First-principles data

r²SCAN+U run on orthorhombic BaF₄Mn in Cmc2₁ finished: magnetic moment = 0.00 μB/formula unit